Computed values

Y-Ni-Pt compound Y12Ni6Pt (space group Im-3); r²SCAN; mean Y Bader volume 19.5 Å^3; mean Ni Bader volume 25.1 Å^3; mean Pt Bader volume 44.0 Å^3
NaCl-type neodymium(III) nitride; r²SCAN; mean Nd Bader volume 17.7 Å^3; mean N Bader volume 16.6 Å^3
potassium lithium arsenide KLi2As (space group Pmmn); r²SCAN; mean K Bader volume 25.1 Å^3; mean Li Bader volume 4.2 Å^3; mean As Bader volume 59.6 Å^3
CaBi6V4O20 (space group P-1); r²SCAN; mean Ca Bader volume 12.2 Å^3; mean Bi Bader volume 18.8 Å^3; mean V Bader volume 7.5 Å^3; mean O Bader volume 15.0 Å^3